First-principles data

According to r2SCAN+rVV10, GeSe$_2$ (R$\bar{3}$m, No. 166) (remark: without scattering by electrons) has an isotopically pure average lattice thermal conductivity at 300 K (r2SCAN, BTE) of 5.53 W/m·K.